Simulation summary

When Ta3Se (Pm-3n) is calculated with HSE06 hybrid DFT, the density of states within about 0.4 eV of the Fermi level is 0.398 states/eV per atom.